DFT results

monoclinic Sc2AlIn3Te8 (C2/m) by PET-MAD-S 1.6 (machine-learned potential) => cell volume V 916.6 Å³, number of formula units Z 2